Computed values

## CrBaSeO6 in C2
r²SCAN results
maximum spin moment within an atomic sphere: 1.60 μB

## Co5CaP3 in Cmcm
r²SCAN results
maximum spin moment within an atomic sphere: 1.14 μB
altermagnetic stabilisation energy, min E_other − min E_AM: -119 meV per magnetic atom

## CuNa2F5 in Imm2
r²SCAN results
maximum spin moment within an atomic sphere: 1.14 μB

## U2Pt2In in P4/mbm
r²SCAN results
maximum spin moment within an atomic sphere: 2.17 μB
altermagnetic stabilisation energy, min E_other − min E_AM: -17 meV per magnetic atom